First-principles data

According to HSE06, the (11-20) surface of Zn3InAlO6 (R3m) (ending in Zn3InAlO6 over Zn3InAlO6, from the bulk band edges) has a VBM depth below vacuum of 6.9 eV.
At the r2SCAN+rVV10 level, PaPdI6 (C2/m) shows an E(VB) − E(VB−1) in the spin channel of the valence-band maximum of 0.40 eV.
According to r2SCAN, LaAcO2Te (I4mm) has a gravimetric heat capacity at constant volume (298 K) of 0.213 J/(g K).
At the r2SCAN+rVV10 level, the Pm-3m TbMg(110)/P-4m2 InGaSb2(100) [zincblende (110)] interface shows a d_min (film–substrate) of 2.76 Å and a potential step due to the interface dipole of -0.72 eV.